Calculated properties

BaAg2MnTe4 [I222]
functional: r2SCAN
unit-cell volume (Z = 2): 512.4 Å³

cubic perovskite CsYbCl$_{3}$
functional: r2SCAN
conventional cell volume (5 atoms): 158.3 Å³
volume per atom: 31.65 Å³

platinum (Pt) [No. 229]
functional: MS2
volume of the unit cell: 30.19 Å³
number of atoms in the cell: 2
volume per atom: 15.09 Å³

Fr$_{4}$RbBr$_{5}$ [No. 71]
functional: r2SCAN
conventional cell volume: 1000 Å³
number of atoms in the cell: 20

As$_{2}$Te [No. 148]
functional: HSE06+D3
unit cell volume (hexagonal axes, Z = 18): 1282 Å³

MgRuIrSb [No. 216]
functional: r2SCAN
unit-cell volume (Z = 4): 248.3 Å³

R-niobium pentoxide [No. 12]
functional: r2SCAN
volume of the unit cell: 196.3 Å³
number of formula units Z: 2

TiGeO$_{4}$ [No. 65]
functional: rigid-ion Morse (force field)
unit cell volume (12 atoms): 119.1 Å³

Cr$_{2}$Ga [No. 164]
functional: r2SCAN+rVV10
unit cell volume: 40.23 Å³
number of atoms in the cell: 3

SrSc$_{2}$SnO$_{6}$ [No. 155]
functional: MACE-MPA-0 (machine-learned potential)
unit cell volume (hexagonal axes): 403.3 Å³
number of formula units Z: 3
volume per atom: 13.44 Å³

Mo2AlN3 [R32]
functional: PBEsol
volume of the unit cell (hexagonal axes, Z = 6): 340.1 Å³

ZnMnIn$_{4}$S$_{8}$ [No. 8]
functional: r2SCAN+rVV10
conventional cell volume: 647.1 Å³
number of atoms in the cell: 28

NiCu$_{2}$Al$_{3}$ [No. 164]
functional: PBEsol
volume of the conventional unit cell (6 atoms): 74.50 Å³
volume per atom: 12.42 Å³

Zr$_{6}$FeCd$_{5}$ [No. 71]
functional: PBEsol
cell volume: 480.6 Å³
number of formula units Z: 2
volume per atom: 20.03 Å³

Ni3Pd2 [R-3m]
functional: r2SCAN
cell volume V (hexagonal axes, 15 atoms): 189.5 Å³
volume per atom: 12.63 Å³

GaZr4Se8 [R-3m]
functional: r2SCAN+rVV10
volume of the conventional unit cell (hexagonal axes): 1000 Å³
number of atoms in the cell: 39

U$_{2}$Rh$_{2}$In [No. 127]
functional: PBEsol
unit cell volume: 197.8 Å³
number of formula units Z: 2

Pt$_{2}$VSi [No. 11]
functional: PET-OMat-S (machine-learned potential)
volume of the conventional unit cell (Z = 2): 121.9 Å³

TaMo$_{2}$ [No. 139]
functional: EAM (force field)
unit cell volume: 97.78 Å³
number of formula units Z: 2

SrBiFeNbO$_{6}$ [No. 146]
functional: PBEsol
volume of the unit cell (hexagonal axes, Z = 3): 382.7 Å³

ZrPtSi [No. 62]
functional: PBEsol
unit-cell volume: 192.9 Å³
number of formula units Z: 4

Al$_{3}$PAsSb [No. 21]
functional: HSE06
cell volume V (24 atoms): 576.7 Å³

RbLiTl$_{2}$BrCl$_{3}$ [No. 6]
functional: PBEsol
unit-cell volume: 251.5 Å³
number of atoms in the cell: 8

Ta$_{6}$C$_{5}$ [No. 12]
functional: N12
unit cell volume: 255.2 Å³
number of atoms in the cell: 22

RbInTe [No. 63]
functional: rev-vdW-DF2
unit cell volume (12 atoms): 474.7 Å³
volume per atom: 39.56 Å³

Ba7Al4Ge9 [Fmm2]
functional: r2SCAN
cell volume V (80 atoms): 2331 Å³
volume per atom: 29.14 Å³

cubic manganese hexafluorozirconate
functional: RPBE
volume of the unit cell: 591.6 Å³
number of formula units Z: 4
volume per atom: 18.49 Å³

BaBi$_{4}$O$_{6}$Br$_{2}$ [No. 139]
functional: BEEF-vdW
volume of the unit cell: 574.7 Å³
number of atoms in the cell: 26

potassium arsenide (K$_{3}$As) [No. 194]
functional: r2SCAN
cell volume (8 atoms): 297.4 Å³
volume per atom: 37.18 Å³

HfV$_{3}$O$_{8}$ [No. 115]
functional: PBEsol
cell volume: 115.3 Å³
number of atoms in the cell: 12

LaGa$_{2}$Ge$_{2}$ [No. 164]
functional: HSE06
conventional cell volume: 114.2 Å³
number of formula units Z: 1

GaS [R-3m]
functional: r2SCAN+D3(BJ)
cell volume V (hexagonal axes, 12 atoms): 260.0 Å³